{"compound": "Cl6 In1 Np1 Rb1", "space_group": "P4_2nm, No. 102", "method": "r²SCAN+rVV10", "electron density of states mass [m_e]": 15, "effective density of conduction states at 300 K [per cm³]": 1.5e+21, "distance to the next conduction band of its spin [eV]": 0.00, "distance to the conduction bottom of the other spin [eV]": 0.55, "hole mass [m_e]": 3.3, "hole density of states mass [m_e]": 2.7}
{"compound": "Br6 In1 Tl2 V1", "space_group": "P-1, No. 2", "method": "r²SCAN+U+rVV10", "electron density of states mass [m_e]": 3.5, "effective density of conduction states at 300 K [per cm³]": 1.7e+20, "distance to the next conduction band of its spin [eV]": 1.21, "hole mass [m_e]": 1.3, "hole density of states mass [m_e]": 1.9, "effective density of valence states at 300 K [per cm³]": 6.6e+19}